AlBNP (Pmm2, orthorhombic), uniaxial strain ∥ [001]: +1.2% | DFT-LDA | calculated band gap 0.00 eV
Cu2HgSiSe2S2 (C2, monoclinic) | HSE06 + spin-orbit coupling | ni(600 K) 1.8e+14 per cm³ | ni(900 K) 2.2e+16 per cm³
HfGe4SiN8 (R3m, rhombohedral), P_N (next to 1 Si), 1 out of 32 | r²SCAN | unit-cell parameter a 5.940 angstrom | c-axis length 14.46 angstrom | average nearest-neighbor distance at the doped site 2.140 angstrom | change in average atomic volume 2.564 %
BaSrTeSe (R3m, rhombohedral), for T = 600 K | r2SCAN+rVV10 | lattice component of thermal conductivity (κl) 2.4 W/m-K | lattice thermal conductivity κl in the absence of isotopic disorder 2.4 W/m-K | κph with boundary scattering for 100 nm grains 1.9 W/m-K | phonon thermal diffusivity 2.1 mm²/s | ρc_v 1.13 MJ/(m³ K) | heat-capacity-weighted anharmonic linewidth (% of frequency) 2.6
Bi2OS2 (Cmc21, orthorhombic), n-type conduction | HSE06 + spin-orbit coupling | Seebeck coefficient S at T = 900 K and doping concentration 1e+18 cm⁻³ -540 μV K⁻¹ | Seebeck coefficient S at T = 900 K and doping concentration 1e+19 cm⁻³ -345 μV K⁻¹ | Seebeck coefficient S at T = 900 K and doping concentration 1e+20 cm⁻³ -178 μV K⁻¹ | Seebeck coefficient S at T = 900 K and doping concentration 1e+21 cm⁻³ -102 μV K⁻¹
lithium strontium orthosilicate (P3121, trigonal) | r²SCAN | average atomic basin volume of lithium from Bader analysis 3.0 Å³ | average atomic basin volume of strontium from Bader analysis 16.4 Å³ | average atomic basin volume of silicon from Bader analysis 2.8 Å³ | average atomic basin volume of oxygen from Bader analysis 16.3 Å³
Nb2IrTe6 (C2/m, monoclinic) | r2SCAN+rVV10 | Ir 5d contribution to N(EF) in states per eV per Ir atom 0.47 | Nb 4d contribution to N(EF) in states per eV per Nb atom 0.80 | Te 5s contribution to N(EF) in states per eV per Te atom 0.016 | Te 5p contribution to N(EF) in states per eV per Te atom 0.34
Cs7NbIn3As5 (P-1, triclinic) | r2SCAN + spin-orbit coupling | r2SCAN band gap with spin-orbit coupling 1.40 eV
LaRu3B2 (P6/mmm, hexagonal) | r²SCAN | mean phonon frequency ⟨ω⟩ for La atoms 93 cm-1 | mean phonon frequency ⟨ω⟩ for Ru atoms 167 cm-1 | mean phonon frequency ⟨ω⟩ for B atoms 460 cm-1
KSr3Ta4O12 (P4/mmm, tetragonal) | r²SCAN | average volume per atom 13.0 Å³/atom
AcIrF7 (P21) | r2SCAN shifted to the HSE06 gap | calculated energy difference ΔE (absorption onset minus band gap) 0.02 eV | optical absorption edge at 10 μm⁻¹ (direct transitions only) 2.28 eV | direct optical absorption coefficient α at λ = 589 nm 0.00 per μm | ideal solar cell efficiency for a 0.5 μm thick absorber with direct absorption only 5.4 %
Nb2VN3 (Cm, monoclinic), uniaxial strain ∥ [100]: +1.2% | GGA-PBEsol | density of states within about 0.4 eV of the Fermi energy 0.294 states/eV per atom | strain-induced change in total energy 2.309 meV atom⁻¹ | uniaxial stress (tension positive) 6.417 GPa
ZrFePt2 (P4/mmm, tetragonal) | r2SCAN + spin-orbit coupling | magneto-crystalline anisotropy energy density K_MCA 1.66 MJ/m³ | MCA energy 0.65 meV per magnetic atom | magnetocrystalline anisotropy field μ₀H_A 11 T | hardness parameter κ 3.80 | theoretical (BH)_max 29 kJ/m³ | spin-only magnetisation 0.38 T
cadmium chloride (R-3m, rhombohedral), atomically thin sheet, N = 3 layers | SevenNet-l3i5+D3(BJ) (machine-learned potential) | cleavage energy 0.20 J/m2
Mn4GaGe (P-6m2, hexagonal) | r²SCAN | K0 88 GPa
Al4GaNP4 (Imm2), +2% uniaxial strain along [001], other dimensions held | PBEsol+D3(BJ) | electron effective mass 0.18 m_0
Ti3Po2O10 (P-4m2, tetragonal) | HSE06, of the electrons alone, at long wavelengths | birefringence 0.353 | refractive index n 2.689
SrBi2As2 (R-3m, rhombohedral) | r2SCAN+rVV10 | average imaginary part of the interband relative permittivity (800–2500 nm) 24
Pb6LaO7Br (Cmcm, orthorhombic) | r2SCAN+rVV10 | ΔE_hull 0.0 meV atom⁻¹ | atomisation energy per atom 4.65 eV/atom | mass per unit volume 8.37 g/cc | formation enthalpy with spin-orbit coupling -1.601 eV/atom
NaBrF6 (C2/m, monoclinic) | r2SCAN+rVV10 | effective electron mass at 19° to the [101] direction 2.1 m_0 | me* along b 5.3 m_0 | effective electron mass at 15° to the [10−1] direction 23 m_0
Cs2Ga6Ge3Te14 (P-3m1, trigonal) | r2SCAN+rVV10 | Ga quadrupolar coupling constant CQ (absolute value) 11.8 MHz | Ga NQR frequency ν_NQR (highest line) 5.92 MHz
Mg5Te4Se (P3m1, trigonal), for T = 300 K | r2SCAN+rVV10 | frequency below which phonons contribute 50% of κL 38 cm-1 | frequency below which phonons contribute 90% of κL 77 cm-1
LiBeVO4 (I-4), (101) surface | r²SCAN | surface energy 0.74 J/m2
zinc aluminum selenide (I-4, tetragonal), Al_Zn, defect formation energy minimized over growth conditions | r2SCAN with HSE06 band edges (remark: further charges may be stable) | defect formation enthalpy with the Fermi energy at midgap -0.38 eV
Au4Al (P213) | r²SCAN | K0 143 GPa
C6H12PN3S (R3m, rhombohedral) | r2SCAN+rVV10 | N 2p orbital occupancy per atom 3.3 | barycentre of the filled part of the N 2p band referenced to the valence band edge Ev -4.32 eV | S 3p orbital occupancy per atom 4.7 | barycentre of the filled part of the S 3p band referenced to the valence band edge Ev -1.81 eV
Ca3CdO4 (Pmmn) | HSE | κL along the highest-κL direction (BTE, HSE06, 300 K) 23.53 W/m-K | ΔκL/κL from natural to isotopically pure composition (HSE06, 300 K) 1.3 %
KTlBiF6 (Pc, monoclinic) | r²SCAN | shear modulus of elasticity 16 GPa | Young's modulus 42 GPa
PbZn2Te3 (Imm2, orthorhombic) | optB88-vdW | formation energy -0.32 eV/atom
Sr2TmTaO6 (P21/c), (010) surface, ending in O over O and SrO | r²SCAN (remark: 4f levels left out) | calculated forbidden gap width at the crystal surface 3.75 eV
luzonite-type Ga3AlAs4 | r²SCAN | VB1–VB2 splitting 0.00 eV
Sb2Po2Se (R-3m, rhombohedral) | r2SCAN+rVV10 | calculated E_gap with SO coupling 0.00 eV